We ran r2SCAN+rVV10 on EuSb₂F₁₂ (space group C2, #5) and found that its electron occupation of the 5d subshell per europium atom is 0.6, its mean energy of the filled europium 5d states measured from the Fermi level is -8.09 eV, its mean energy of the filled europium 4f states measured from the Fermi level is -0.12 eV, its electron occupation of the 5s subshell per antimony atom is 0.7 and its mean energy of the filled antimony 5s states measured from the Fermi level is -12.41 eV.

When Ca₂LaCu₂Al₇ (space group R3̄m, #166) is calculated with r2SCAN, the electron occupation of the 3p subshell per aluminum atom is 2.5 and the mean energy of the filled aluminum 3p states measured from the Fermi level is -2.99 eV.